First-principles data

When La6Mg2N (No. 225) is calculated with r²SCAN, the electrons outside the atoms per formula unit is 0.18.
When Al3FeY10 (No. 194) is calculated with r²SCAN, the electrons outside the atoms per formula unit is 0.82.
When LaNiAl6 (P4/mmm) is calculated with r²SCAN, the electrons outside the atoms per formula unit is 0.58.